1. Cs2CuF4 (I4/mmm): r2SCAN magnetic moment per formula unit 1.00 μB